Task: estimate the harmonic phonons in HSE06 (with PBEsol+U's Born charges) result for Cu2ScO4 [C2/c, No. 15].
Answer: mean phonon frequency by HSE06 379 cm⁻¹, zero-point energy by HSE06 70.5 meV per atom, lowest phonon among the waves that double the cell (negative if imaginary) by HSE06 90 cm⁻¹, top of the phonon spectrum by HSE06 725 cm⁻¹, root-mean-square displacement of Cu along one axis at 0 K by HSE06 0.0364 Å and mean force constant of Cu by HSE06 359 N/m

Task: estimate the harmonic phonons in HSE06 (with PBEsol+U's Born charges) result for MgFeSiO4 [Pnma].
Answer: mean phonon frequency by HSE06 440 cm⁻¹, zero-point energy by HSE06 81.8 meV per atom, lowest phonon among the waves that double the cell (negative if imaginary) by HSE06 35 cm⁻¹, top of the phonon spectrum by HSE06 1053 cm⁻¹, root-mean-square displacement of Mg along one axis at 0 K by HSE06 0.0508 Å and mean force constant of Mg by HSE06 172 N/m